DFT results

At the a search for the full decomposition (r2SCAN), in part estimated by learned potentials level, NaGdIrH6 (F-43m) shows a mean energy to give off all its H2 of 1.09 eV per molecule and a mass that it can give off as H2 of 1.60 %.